Computed values

We ran DFT-r2SCAN on TiTaRe₂ [Fm-3m] and found that its compression modulus is 272 GPa.